formula, symmetry, case, experiment, functional, remark, result
perovskite potassium vanadium trifluoride, -, -, -, WC, not the ground state, net spin moment 0.60 μ_B/atom
B1 lead selenide, -, -, band gap 0.28 eV (cubic), HSE06, -, calculated electronic band gap 0.72 eV
Cs2Li2TiO4 (cesium lithium titanium oxide), "P-1, triclinic", -, -, HSE06, -, net spin moment 0.00 μ_B/atom
NaGaSi (sodium gallium silicide), "P4/nmm, tetragonal", -, -, PBEsol, -, logarithmic average phonon frequency ω_log 7.6 meV; λL (clean limit) 65 nm; ξ0 (clean limit) 2101 nm; λep⟨(ħω)²⟩ 148 meV²
GaAlNP, "Pmm2, orthorhombic", -, -, PBEsol, -, lowest optical phonon frequency at Γ (imaginary shown as negative) 150.9 cm⁻¹
(111) fluorite-type strontium chloride surface, -, film 16.0 angstroms in thickness, -, PBEsol, -, surface electron affinity 1.98 eV
GaPSeS3, P21/c, -, -, "r2SCAN+rVV10, averaged at 300 K", -, average effective mass of holes 1.37 m_e
Pt2MnAl intermetallic, "Fm-3m, cubic", -, -, r²SCAN, the magnetic order is undecided, maximum on-site magnetic moment 4.03 μ_B; magnetization 0.00 T; magnitude of the spin polarisation of the Fermi-level density of states 0.0 %; E(lowest non-FM order) − E(FM) -2.5 meV per magnetic atom
Cs2Fe2OCl6, "P-1, triclinic", -, -, r2SCAN+U+rVV10, -, net spin moment 0.00 μ_B/atom
BeAlB2 (beryllium aluminum boride), "Cmcm, orthorhombic", -, -, r2SCAN+rVV10, -, E_f 0.00 eV atom⁻¹
Na3Nb2O2(PO4)3, "Cc, monoclinic", -, -, r²SCAN, -, net spin moment 0.00 μ_B/atom
Th2FeSi3 (thorium iron silicide), "P6/mmm, hexagonal", -, -, r²SCAN, -, "chroma in the L*a*b* color space 3; CIE L* 78; CIELAB a* 1; CIELAB yellow-blue coordinate b* 3; minimum principal-axis plasma energy ħω_p,min 1.23 eV; planar-surface αs 45 %"
NaSi2BO6, "P1, triclinic", -, -, r²SCAN, -, E_f -2.79 eV atom⁻¹
zinc hydride (ZnH2), "I-42d, tetragonal", -, -, r²SCAN, -, E_f 0.07 eV atom⁻¹
Sr19V12O49 (strontium vanadium oxide), "P3, trigonal", without spin polarization, -, r²SCAN, -, V/N 16.4 Å³/atom
Li2US3 (lithium uranium sulfide), "C2/m, monoclinic", -, -, r²SCAN, -, E_f -1.70 eV atom⁻¹